Within r²SCAN+U+rVV10, triclinic KVI₄ (space group P1̄, no. 2) is found to have a CB effective mass m$_{n}$* within the layers of 9.3 m_0, an electron effective mass for density of states calculations of 11 m_0, an effective density of states at the conduction band edge at 300 K of 8.8e+20 per cm³, an energy distance to the next-lowest conduction band with the same spin orientation of 0.83 eV, a hole effective mass of 1.2 m_0 and a hole eff. mass (in-plane) of 0.90 m_0.
Within r²SCAN+rVV10, SrPaCl6 (space group C2/m) is found to have a CB effective mass m$_{n}$* within the layers of 5.8 m_0, an electron effective mass for density of states calculations of 6.8 m_0, an effective density of states at the conduction band edge at 300 K of 4.5e+20 per cm³, an energy distance to the next-lowest conduction band with the same spin orientation of 0.02 eV, a separation between the spin-up and spin-down conduction band minima of 0.43 eV and a m$_{h}$* (DOS) of 21 m_0.
CoInCl$_{6}$ (space group C2) was studied in r²SCAN+U+rVV10, where its CB effective mass m$_{n}$* within the layers equals 6.1 m_0, its electron effective mass for density of states calculations equals 5.2 m_0, its effective density of states at the conduction band edge at 300 K equals 3e+20 per cm³, its energy separation between the two lowest conduction bands equals 0.08 eV, its hole effective mass equals 3.8 m_0 and its hole eff. mass (in-plane) equals 5.0 m_0.
Within r²SCAN+rVV10, HfSnS4 (space group C2/m) is found to have a CB effective mass m$_{n}$* within the layers of 0.31 m_0, an electron effective mass for density of states calculations of 0.96 m_0, an effective density of states at the conduction band edge at 300 K of 2.3e+19 per cm³, an energy separation between the two lowest conduction bands of 2.00 eV, a hole effective mass of 0.87 m_0 and a hole eff. mass (in-plane) of 2.9 m_0.
MnVCl$_{6}$ (space group P1) was studied in r²SCAN+U+rVV10, where its CB effective mass m$_{n}$* within the layers equals 6.7 m_0, its electron effective mass for density of states calculations equals 7.2 m_0, its effective density of states at the conduction band edge at 300 K equals 4.8e+20 per cm³, its energy distance to the next-lowest conduction band with the same spin orientation equals 0.87 eV, its separation between the spin-up and spin-down conduction band minima equals 2.07 eV and its hole effective mass equals 6.6 m_0.
Er$_{2}$Te$_{5}$O$_{13}$ (space group P-1) was studied in r²SCAN+rVV10, where its CB effective mass m$_{n}$* within the layers equals 1.5 m_0, its electron effective mass for density of states calculations equals 1.3 m_0, its effective density of states at the conduction band edge at 300 K equals 3.6e+19 per cm³, its energy separation between the two lowest conduction bands equals 0.18 eV, its hole effective mass equals 2.4 m_0 and its hole eff. mass (in-plane) equals 3.0 m_0.
Within r²SCAN+rVV10, AgScI$_{4}$ (space group P2/m) is found to have a CB effective mass m$_{n}$* within the layers of 0.87 m_0, an electron effective mass for density of states calculations of 5.3 m_0, an effective density of states at the conduction band edge at 300 K of 3.1e+20 per cm³, an energy separation between the two lowest conduction bands of 0.59 eV, a hole effective mass of 0.79 m_0 and a hole eff. mass (in-plane) of 0.58 m_0.
GaAl$_{2}$Te$_{3}$ (space group C2/m) was studied in r²SCAN+rVV10, where its CB effective mass m$_{n}$* within the layers equals 0.41 m_0, its electron effective mass for density of states calculations equals 1.5 m_0, its effective density of states at the conduction band edge at 300 K equals 4.6e+19 per cm³, its energy separation between the two lowest conduction bands equals 0.00 eV, its hole effective mass equals 0.66 m_0 and its hole eff. mass (in-plane) equals 0.87 m_0.
Na$_{3}$P$_{3}$O$_{9}$·6H$_{2}$O (space group P-1) was studied in r²SCAN+rVV10, where its CB effective mass m$_{n}$* within the layers equals 0.58 m_0, its electron effective mass for density of states calculations equals 0.56 m_0, its effective density of states at the conduction band edge at 300 K equals 1.1e+19 per cm³, its energy separation between the two lowest conduction bands equals 1.65 eV, its m$_{h}$* (DOS) equals 16 m_0 and its effective density of states in the valence band at 300 K equals 1.7e+21 per cm³.
Within r²SCAN+rVV10, BiSe$_{2}$ (space group C2/m) is found to have a CB effective mass m$_{n}$* within the layers of 0.59 m_0, an electron effective mass for density of states calculations of 0.73 m_0, an effective density of states at the conduction band edge at 300 K of 1.5e+19 per cm³, an energy separation between the two lowest conduction bands of 1.36 eV, a hole effective mass of 0.67 m_0 and a hole eff. mass (in-plane) of 0.55 m_0.
Within r²SCAN+rVV10, Ag(BF$_{4}$)$_{2}$ (space group C2/m) is found to have a CB effective mass m$_{n}$* within the layers of 9.4 m_0, an electron effective mass for density of states calculations of 8.0 m_0, an effective density of states at the conduction band edge at 300 K of 5.6e+20 per cm³, a hole effective mass of 3.5 m_0, a hole eff. mass (in-plane) of 2.6 m_0 and a m$_{h}$* (DOS) of 3.6 m_0.
GeAs2-type SiP$_{2}$ was studied in r²SCAN+rVV10, where its CB effective mass m$_{n}$* within the layers equals 0.26 m_0, its electron effective mass for density of states calculations equals 1.1 m_0, its effective density of states at the conduction band edge at 300 K equals 3e+19 per cm³, its energy separation between the two lowest conduction bands equals 0.00 eV, its hole effective mass equals 0.98 m_0 and its hole eff. mass (in-plane) equals 0.92 m_0.